Simulation summary

formula  symmetry  theory  remark  result
BeCs3I5  I4/mcm  r2SCAN  -  total spin moment 0.00 μB/formula unit
Te2Se  P-3m1  r2SCAN  -  total spin moment per formula unit 0.00 μB
ReZrS4  P-6m2  PBE  -  total magnetic moment 0.00 μB per formula unit
Bi2InCdSr  R-3m  r2SCAN  -  total magnetic moment per formula unit 0.00 μB
Zn4RuO6  R-3c  r2SCAN  another spin order may be lower  net magnetic moment 2.01 μB/formula unit
Cr3TiLi4O8  C2/m  PBE+U  another spin order may be lower  net moment 2.00 μB/formula unit
Cs4SnO4  C2/c  r2SCAN  -  magnetic moment 0.00 μB/formula unit
CsK5O2I2  P4/mmm  r²SCAN+rVV10  -  net moment per formula unit 0.00 μB
MnMgSeTe  Pmm2  PBE0  -  total spin moment per formula unit 0.00 μB
HfMn7Li16Te8O48  R3  r²SCAN+U  -  net moment per formula unit 21.00 μB
TiPrGe  P4/nmm  LDA  other calculations of this phase find no net moment  total spin moment 2.13 μB per formula unit
TiHfBa2O6  Fm-3m  HSE06  -  net moment per formula unit 0.00 μB